When TiSi2(010) (Fddd)/cubic LiCl(100) is calculated with r2SCAN+rVV10 (remark: this method failed a lab check: work of separation), the ideal work of separation is 0.32 J m-2. When Pm-3m Ca3PN(110) on Pm-3m SrTiO3(110) is calculated with r2SCAN+rVV10, the ideal work of separation is 0.843 J m-2, the d_min (film–substrate) is 2.26 Å and the interfacial dipole is -1.77 eV. We ran r2SCAN+rVV10 on F-43m BP(110) on Cmcm SnSe(010) and found that its ideal work of separation is 0.68 J m-2, its d_min (film–substrate) is 2.06 Å and its interfacial dipole is 1.25 eV. We ran r2SCAN+rVV10 on Fm-3m Cu(111) on P-3m1 Pr2O2S(0001) (remark: this method failed a lab check: work of separation) and found that its ideal work of separation is 1.10 J m-2.